First-principles data

Task: estimate the r2SCAN+rVV10 result for Ba2Sr4Bi3O2 [I4/mmm].
Answer: energy above hull (E_hull) 91 meV per atom, E_coh per atom 4.11 eV/atom, total DOS at the Fermi energy 0.49 per eV per atom, band value of the electronic specific heat coefficient 12.6 mJ/(mol K²), mass density 5.99 g/cm^3 and formation energy per atom including spin-orbit coupling -1.803 eV/atom

Task: estimate the r²SCAN result for In1 Nb5 Ru6 [#10].
Answer: energy above hull (E_hull) 64 meV per atom, E_coh per atom 6.29 eV/atom, total DOS at the Fermi energy 0.82 per eV per atom, band value of the electronic specific heat coefficient 23.2 mJ/(mol K²) and mass density 10.34 g/cm^3

Task: estimate the r²SCAN result for Ga7 La1 Zn5 [#44].
Answer: energy above hull (E_hull) 101 meV per atom, E_coh per atom 2.54 eV/atom, total DOS at the Fermi energy 0.33 per eV per atom, band value of the electronic specific heat coefficient 10.0 mJ/(mol K²) and mass density 7.00 g/cm^3

Q: What does r2SCAN+U give for Na4V2(PO4)3 [Cc]?
A: The energy above hull (E_hull) is 0.0 meV per atom, the total DOS at the Fermi energy is 0.27 per eV per atom, the band value of the electronic specific heat coefficient is 13.4 mJ/(mol K²) and the mass density is 3.23 g/cm^3.

Q: What does r²SCAN give for As1 Gd1 O1 [#44]?
A: The energy above hull (E_hull) is 0.0 meV per atom, the E_coh per atom is 5.72 eV/atom, the total DOS at the Fermi energy is 0.11 per eV per atom, the band value of the electronic specific heat coefficient is 0.78 mJ/(mol K²) and the mass density is 7.20 g/cm^3.

Task: estimate the r²SCAN result for La1 Rh2 Y1 [#38].
Answer: energy above hull (E_hull) 67 meV per atom, E_coh per atom 5.51 eV/atom, total DOS at the Fermi energy 0.26 per eV per atom, band value of the electronic specific heat coefficient 2.44 mJ/(mol K²) and mass density 8.08 g/cm^3

Task: estimate the r²SCAN result for Pt2InBi [P-6m2].
Answer: energy above hull (E_hull) 10 meV per atom, E_coh per atom 4.47 eV/atom, total DOS at the Fermi energy 0.40 per eV per atom, band value of the electronic specific heat coefficient 3.80 mJ/(mol K²), mass density 13.75 g/cm^3 and formation energy per atom including spin-orbit coupling -0.374 eV/atom

Task: estimate the r2SCAN+rVV10 result for Sb1 Sn1 Sr1 [#129].
Answer: energy above hull (E_hull) 68 meV per atom, E_coh per atom 3.45 eV/atom, total DOS at the Fermi energy 0.32 per eV per atom, band value of the electronic specific heat coefficient 2.28 mJ/(mol K²), mass density 5.32 g/cm^3 and formation energy per atom including spin-orbit coupling -0.721 eV/atom